First-principles data

[r²SCAN] Li2PtF6 (lithium hexafluoroplatinate(IV)) (space group P-31m, trigonal): unit-cell volume = 92.97 Å³, number of atoms in the cell = 9
[r²SCAN] Pb4CdF10 (space group R-3m, rhombohedral): cell volume (hexagonal axes, 45 atoms) = 739.8 Å³, volume per atom = 16.44 Å³
[r²SCAN+rVV10] Hg7Cd8TaSe8S8 (space group P1, triclinic): unit cell volume (32 atoms) = 866.9 Å³, volume per atom = 27.09 Å³
[GGA-PBEsol] MgPbS2 (space group R-3m, rhombohedral): cell volume (hexagonal axes, Z = 3) = 258.3 Å³
[r²SCAN+SOC] Ta2Rh3 (space group Fdd2, orthorhombic): unit cell volume (Z = 8) = 616.0 Å³
[r²SCAN] Cd4Zn2S3Te3 (space group Cm, monoclinic): unit cell volume (24 atoms) = 666.5 Å³, volume per atom = 27.77 Å³
[r²SCAN] LaMnSbO (space group P4/nmm): cell volume V = 173.3 Å³, number of atoms in the cell = 8
[PET-OMat-S (machine-learned potential)] BaZn5 (space group P6/mmm): unit cell volume (6 atoms) = 131.8 Å³, volume per atom = 21.97 Å³
[r²SCAN] InTaF6 (space group R-3): cell volume (hexagonal axes) = 457.2 Å³, number of atoms in the cell = 24
[LAK] 4H-Si (space group P63/mmc): unit-cell volume (8 atoms) = 162.9 Å³
[vdW-DF2] BiTeI (space group P3m1): unit-cell volume (3 atoms) = 130.7 Å³
[vdW-DF2] Hg3Cd3SeTe5 (space group P3m1): cell volume V = 469.9 Å³, number of formula units Z = 1
[SOGGA] PdSiTe (space group Pca21): cell volume V (Z = 4) = 231.6 Å³
[GGA-PBEsol] Ga2Al2B3As7 (space group R3m, rhombohedral): unit cell volume (hexagonal axes, Z = 3) = 786.7 Å³, volume per atom = 18.73 Å³
[AM05] NaSc(SeO3)2 (space group Pnma, orthorhombic): unit cell volume (Z = 4) = 586.8 Å³, volume per atom = 14.67 Å³
[MACE-MPA-0 (machine-learned potential)] BaZnTiSe4 (space group P4/nbm): volume of the unit cell (Z = 2) = 438.4 Å³